First-principles data

Crystal; Space group; Method; Result; experimental value
Tl2Bi; P-62m, No. 189; r2SCAN; "crystal density 10.27 g cm⁻³; signed distance to the hull of all other phases (positive above) 28 meV per atom; crystal binding energy relative to isolated atoms 2.14 eV/atom; density of states at the Fermi energy 0.37 per eV per atom"; -
MoMnGe; F-43m, No. 216; r2SCAN; "crystal density 7.99 g cm⁻³; signed distance to the hull of all other phases (positive above) 224 meV per atom; crystal binding energy relative to isolated atoms 4.20 eV/atom; density of states at the Fermi energy 0.32 per eV per atom"; -
PbNbSe3; Pma2; r2SCAN; "crystal density 6.72 g cm⁻³; signed distance to the hull of all other phases (positive above) 47 meV per atom; crystal binding energy relative to isolated atoms 4.19 eV/atom; density of states at the Fermi energy 0.38 per eV per atom"; -
Pt4Zn3Ge5; P-43m, No. 215; r2SCAN; "crystal density 10.52 g cm⁻³; signed distance to the hull of all other phases (positive above) 23 meV per atom; crystal binding energy relative to isolated atoms 4.25 eV/atom; density of states at the Fermi energy 0.38 per eV per atom"; -
Cs3NiO2(O2); P-1, No. 2; r²SCAN+U; "crystal density 4.66 g cm⁻³; signed distance to the hull of all other phases (positive above) 44 meV per atom"; -
Mg2Rh; I4/mmm, No. 139; r2SCAN; "crystal density 4.97 g cm⁻³; signed distance to the hull of all other phases (positive above) -28 meV per atom; crystal binding energy relative to isolated atoms 3.38 eV/atom; density of states at the Fermi energy 0.30 per eV per atom"; -
Ba2Co2O5; C2/c, No. 15; r²SCAN+U; crystal density 5.38 g cm⁻³; -
PtSe2; R-3m, No. 166; r²SCAN+D4; "crystal density 7.73 g cm⁻³; signed distance to the hull of all other phases (positive above) 35 meV per atom"; PtSe2 (P-3m1): density 9.53 g/cm³